Simulation summary

[r²SCAN+rVV10] As₂Te₅ (space group No. 12): α_s (opaque sample) = 47 %, visible light transmission (VLT) through a 10 nm film = 16 %, hyperbolic bandwidth = 0.00 eV, ⟨ε_2^inter⟩ (800–2500 nm) = 22
[r2SCAN] sodium zinc germanide (Na₂ZnGe) (space group No. 63): α_s (opaque sample) = 55 %, visible light transmission (VLT) through a 10 nm film = 17 %, hyperbolic bandwidth = 0.00 eV, ⟨ε_2^inter⟩ (800–2500 nm) = 4.1